Simulation summary

ScCoGe3 in Cmmm / r²SCAN / EFG tensor eigenvalue Vzz for Sc 1.33 ×10²¹ V/m² / EFG asymmetry (Sc) 0.47 / magnitude of the Sc quadrupole coupling constant 7.08 MHz / max. NQR freq. (Sc) 1.48 MHz / EFG tensor eigenvalue Vzz for Co -3.12 ×10²¹ V/m² / EFG asymmetry (Co) 0.09